| Crystal | Symmetry | Case | Functional | Remark | Result |
|---|---|---|---|---|---|
| In3N2P | P3m1 | uniaxial strain ∥ [11-20]: +3%, transverse dimensions constant | r2SCAN+D4 | - | D(E) averaged from about 0.4 eV below to about 0.4 eV above E_F 0.064 states/eV per atom; elastic strain energy 7.860 meV/atom; uniaxial stress (+ tensile, − compressive) 4.504 GPa |
| BaCaAu2 | P4/mmm | Hf substituting for Ba, 1 in 8 | PBEsol | - | D(E) averaged from about 0.4 eV below to about 0.4 eV above E_F 0.613 states/eV per atom |
| Hf3P18W2Zr13 | P1 | middle dopant–dopant configuration | vdW-DF3-opt2 | - | D(E) averaged from about 0.4 eV below to about 0.4 eV above E_F 0.486 states/eV per atom |
| Au2Ag2SnBi | Cmcm | - | PBEsol | - | D(E) averaged from about 0.4 eV below to about 0.4 eV above E_F 0.348 states/eV per atom |
| SrPdP | I41md | Cl substituting for P, 1 in 10 | PBEsol | - | D(E) averaged from about 0.4 eV below to about 0.4 eV above E_F 0.411 states/eV per atom |
| PtAu4Ag | Cmmm | - | mBEEF | - | D(E) averaged from about 0.4 eV below to about 0.4 eV above E_F 0.300 states/eV per atom |
| SrLa3Au4 | P4/mmm | - | r2SCAN | - | D(E) averaged from about 0.4 eV below to about 0.4 eV above E_F 0.745 states/eV per atom |
| CCrMoSi2Y2 | Cm | vanadium at the Cr position, 1 out of 4 | r2SCAN | - | D(E) averaged from about 0.4 eV below to about 0.4 eV above E_F 0.367 states/eV per atom |
| Au3Sb2 | Ibam | Sn at the Sb position, 1 out of 12 | PBEsol | - | D(E) averaged from about 0.4 eV below to about 0.4 eV above E_F 0.402 states/eV per atom |
| Nb2Pd4InGa | Pmmm | - | HSE06 | - | D(E) averaged from about 0.4 eV below to about 0.4 eV above E_F 0.518 states/eV per atom |
| Ag3O4Sb | R3c | - | LDA | doubtful | D(E) averaged from about 0.4 eV below to about 0.4 eV above E_F 0.377 states/eV per atom |
| ordered Cr2Al0.5Ga0.5 | P4/mmm | SL with (m, n) = (1, 1) | r2SCAN | doubtful | D(E) averaged from about 0.4 eV below to about 0.4 eV above E_F 0.324 states/eV per atom; Hill shear modulus 107.5 GPa; maximum site-projected spin moment 2.618 Bohr magnetons; Poisson's ratio from the Hill-averaged bulk and shear moduli 0.116; polycrystalline longitudinal sound velocity 6.277 km/s; S-wave velocity of the polycrystalline material 4.138 km/s |
| CuSi2Ti2 | C2/m | - | SG4 | - | D(E) averaged from about 0.4 eV below to about 0.4 eV above E_F 0.570 states/eV per atom |
| Cr3MnSe8 | R-3m | - | vdW-DF2 | - | D(E) averaged from about 0.4 eV below to about 0.4 eV above E_F 0.515 states/eV per atom; spin polarisation in the vicinity of the Fermi level 63.64 %; maximum site-projected spin moment 2.961 Bohr magnetons |
| CrWZr10 | P-1 | - | r2SCAN+SOC | - | D(E) averaged from about 0.4 eV below to about 0.4 eV above E_F 1.276 states/eV per atom |
| InLaOY2 | P4/mmm | neutral O monovacancy, 30-atom host supercell | HSEsol | - | D(E) averaged from about 0.4 eV below to about 0.4 eV above E_F 0.559 states/eV per atom |
| CoFe5GeMn | P2/m | +3% (100) biaxial strain | PBEsol | doubtful: the average over energy may be far from the value at the Fermi level itself, and can even change the other way | D(E) averaged from about 0.4 eV below to about 0.4 eV above E_F 0.984 states/eV per atom |
| Ge4Hf2Ni4W | Immm | - | HSE06 | - | D(E) averaged from about 0.4 eV below to about 0.4 eV above E_F 0.392 states/eV per atom |
| La3Sb4Y | Cmmm | Lu at the Y position, 1 out of 4 | HSE06 | - | D(E) averaged from about 0.4 eV below to about 0.4 eV above E_F 0.091 states/eV per atom |
| Fe5Pt6Mn | Cmmm | - | WC | - | D(E) averaged from about 0.4 eV below to about 0.4 eV above E_F 0.852 states/eV per atom; spin polarisation in the vicinity of the Fermi level -27.17 %; maximum site-projected spin moment 3.607 Bohr magnetons |
| Sc5SiS5 | C2/m | Hf substituting for Sc (site 1 of 3), 1 in 20 | r2SCAN+SOC | - | D(E) averaged from about 0.4 eV below to about 0.4 eV above E_F 0.236 states/eV per atom |
| MoSe8Ti2V | Pmm2 | - | LDA | - | D(E) averaged from about 0.4 eV below to about 0.4 eV above E_F 0.527 states/eV per atom |
| B4PuRu | Cmmm | Sc at the Pu position, 1 out of 4 | HISS | not the ground state | D(E) averaged from about 0.4 eV below to about 0.4 eV above E_F 0.091 states/eV per atom; spin polarisation in the vicinity of the Fermi level 8.55 %; net spin magnetisation per cell 15.05 Bohr magnetons; maximum site-projected spin moment 4.441 Bohr magnetons |
| Cu4NbPd | F-43m | neutral B at an interstitial site, 24-atom host supercell | TASK | - | D(E) averaged from about 0.4 eV below to about 0.4 eV above E_F 0.420 states/eV per atom |